First-principles data

| crystal | space group | method | calculated bandgap energy [eV] |
|---|---|---|---|
| TiSnPtSe6 | Cm | HSE06 hybrid DFT | 1.19 |
| YTiNi4Ga2 | P-6m2 | r2SCAN meta-GGA | 0.00 |